DFT results

[r2SCAN] Ni1 Ru1 Zr2 (P4/mmm): states at the Fermi level per eV per atom of its element (Zr 4d) = 0.50, states at the Fermi level per eV per atom of its element (Ni 3d) = 0.49, states at the Fermi level per eV per atom of its element (Ru 4d) = 0.24
[r2SCAN] Ba1 Ni1 Sn3 (I4mm): states at Fermi level with spin-orbit coupling = 0.37 per eV per atom
[r2SCAN] monoclinic HfO2 (P21/c), Lu on Hf's site next to N on O's site: lowest energy found relative to the nearest pair (charge -2, 3.84 Å apart) = -0.20 eV, lowest energy found relative to the nearest pair (charge -2, 4.02 Å apart) = -0.20 eV, lowest energy found relative to the nearest pair (charge -2, 4.24 Å apart) = -0.20 eV, lowest energy found relative to the nearest pair (charge -2, 4.36 Å apart) = -0.21 eV, lowest energy found relative to the nearest pair (charge -2, 4.45 Å apart) = -0.19 eV, lowest energy found relative to the nearest pair (charge -2, 4.49 Å apart) = -0.12 eV
[r2SCAN] lithium tantalate (LiTaO3) (P4/mbm): mean Bader basin volume (Li) = 4.0 Å³, mean Bader basin volume (Ta) = 8.8 Å³, mean Bader basin volume (O) = 14.6 Å³